Simulation summary

K2NiRh2Se6 [C2/m, no. 12]
functional: hybrid DFT (HSE06)
calculated band gap: 1.04 eV

SrS3 (strontium trisulfide) [Pmma, no. 51], carriers: holes
functional: hybrid DFT (HSE06)
hole mass in HSE06, in the lightest direction: 0.56 mₑ
hole mass in HSE06, in the heaviest direction: 0.90 mₑ
assured density-of-states mass of the holes in HSE06: 0.66 mₑ
complexity factor of the holes in HSE06: 1.0
assured complexity factor of the holes in HSE06: 1.0
least vertical distance from the holes' band to the next, near its edge, in HSE06: 1.11 eV

Ta3MoSeS7 [R3m, no. 160]
functional: r2SCAN+rVV10
bulk modulus: 54 GPa

ordered In0.2Ga0.8As [R3m, no. 160]
functional: DFT (PBEsol)
calculated band gap: 0.00 eV
expt.: In0.2Ga0.8As (alloy, F-43m): band gap = 1.13 eV (film, 300 K, direct; epitaxial single crystal on (100) GaAs, n = 1e17-1e18 cm-3, electroreflectance)

ordered W0.75Mo0.25Si2 [Cmmm, no. 65]
functional: rev-vdW-DF2
density of states within about 0.4 eV of the Fermi level: 0.129 states/eV per atom

Ba2AgSbO6 [I4/m, no. 87]
functional: DFT (r2SCAN)
energy of formation: -1.90 eV/atom

Na2VO2(PO4) [P21/c, no. 14]
functional: DFT (r2SCAN)
elastic constant (C46): -1.0 GPa

ordered Al0.75Ga0.25N [Pm-3m, no. 221]
functional: DFT (r2SCAN)
highest zone-centre vibration of the computed cell: 710.3 cm⁻¹
energy of mixing from AlN and GaN in the Fm-3m structure: 32.98 meV/atom

Hf6FeP2 [P-62m, no. 189]
functional: r2SCAN + SOC
orbital moments (spins along [210], Fe): 0.037 μB

Cu4Au5In [P4/mmm, no. 123]
functional: DFT (r2SCAN)
absorption of a small sphere in water (400 to 700 nm): 25 μm²/μm³
absorption of a small sphere in water (700 to 1350 nm): 1.4 μm²/μm³

Y2MgCu4Ga3 [P-4m2, no. 115]
functional: DFT (r2SCAN)
unscreened plasma energy of free electrons: 5.21 eV
least unscreened plasma energy over polarisations: 4.23 eV
lowest plasmon: 13.57 eV
plasmonic quality −ε1/ε2 at 633 nm: 1.4
sunlight absorbed by an opaque piece: 32 %
daylight through a 10 nm film: 50 %

Nb3B4 [Immm, no. 71]
functional: DFT (r2SCAN)
resistivity times mean free path along worst axis: 13.0 ×10⁻¹⁶ Ω m²

MgO (magnesium oxide) [R-3m, no. 166]
functional: hybrid DFT (HSE06)
calculated smallest direct gap: 5.838 eV
expt.: MgO (magnesia, Fm-3m): band gap = 7.8 eV

K3H2Br [P-3m1, no. 164]
functional: r2SCAN+rVV10
mean Bader basin volume (K): 23.6 Å³
mean Bader basin volume (H): 23.0 Å³
mean Bader basin volume (Br): 43.0 Å³

Ta2O5 (tantalum pentoxide) [Cmcm, no. 63]
functional: DFT (r2SCAN)
field gradient Vzz (Ta): -9.30 ×10²¹ V/m²
field gradient's asymmetry (Ta): 0.46
quadrupole coupling size (Ta): 713 MHz
highest NQR line (Ta): 149 MHz

CrAsSiO [Pmma, no. 51]
functional: SOGGA11
net moment: 0.63 μB/atom

NaSr2InBr6 [R3, no. 146]
functional: r2SCAN+rVV10
hole mass (in the ab plane): 8.1 m_e
hole mass (along c): 2.9 m_e

CaMgGe [Pnma, no. 62], La-for-Ca substitution (LaCa), defect formation energy minimized over growth conditions
functional: r2SCAN with HSE06 band edges
remark: further charges may be stable
formation energy with Fermi level in mid gap: 0.20 eV

ordered Ta1.5Nb1.5Ir [R32, no. 155]
functional: DFT (r2SCAN)
colour CIELAB (L*): 84
colour CIELAB (a*): 1
colour CIELAB (b*): -1
colour CIELAB (C*): 1

Mg6GaO8 [Fm-3m, no. 225]
functional: DFT (r2SCAN)
mean on site force constant (Mg): 162 N/m
mean on site force constant (Ga): 219 N/m
mean on site force constant (O): 184 N/m

Gd5Y11O24 [P1, no. 1]
functional: DFT (r2SCAN)
volume: 15.2 Å³/atom

Sc2MgZn3 [P-3m1]
functional: DFT (r2SCAN)
states at the Fermi level: 0.54 per eV per atom

Zr2WTiTe8 [C2/m]
functional: r2SCAN+rVV10
volume: 28.3 Å³/atom

Ca3WO6(10-1)/MnF2(100) interface
functional: r2SCAN+rVV10 with HSE06 band edges
valence offset (film less substrate): -0.740 eV
conduction offset (film less substrate): -0.938 eV